DFT results

Task: estimate the r²SCAN+rVV10 result for the (0001) face of ScSiTe3 (P-31m) (outermost layer 3 Te, subsurface Si).
Answer: cleavage energy 17.4 meV/Å^2 and half the trace of the surface stress tensor (tensile positive) 0.0 N/m

Task: estimate the r²SCAN+rVV10 result for the (0001) face of Mn3TeS8 (R-3m) (outermost layer 4 S, subsurface Mn3Te).
Answer: cleavage energy 20.6 meV/Å^2 and half the trace of the surface stress tensor (tensile positive) 0.1 N/m